Simulation summary

MS2 run on BCo [Pnma] finished: spin moment of Co = 0.37 μB
vdW-DF-cx run on Co2O4Si [Pnma] finished: spin moment of Co = 2.42 μB [experiment: ordered moment = 3.35 μB (single crystal, for Co, Co2 site (4c), neutron diffraction)]